Simulation summary

[r2SCAN meta-GGA] cubic Tl2AgCuF6 (No. 225): magnetic moment = 0.00 μB/atom
[GGA-PBEsol] ScCrF5 (C2/m): formation energy = -3.16 eV/atom